DFT results

ilmenite-type ZnGeO3 [R-3], native Zn interstitial by r2SCAN with HSE06 band edges (remark: further charges may be stable) => (+2/+1) defect level above the top of the valence band 4.35 eV, (+2/+1) defect level below the bottom of the conduction band 0.07 eV, (+1/0) defect level above the top of the valence band 4.40 eV, donor ionization energy (+1/0) 0.02 eV
orthorhombic HfAuSi [Pnma] by DFT-r2SCAN => unscreened free-carrier plasma energy ħω_p 3.20 eV, minimum Drude plasma frequency over polarization directions 2.88 eV, ħω of the lowest plasmon 18.14 eV, solar absorptance at zero transmittance 49 %, daylight transmission at 10 nm thickness 22 %, bandwidth of hyperbolic dispersion 0.00 eV